Computed values

* rhombohedral Co2Mn3O8 (space group No. 160): r²SCAN+U cell volume V (hexagonal axes, 39 atoms) 420.8 Å³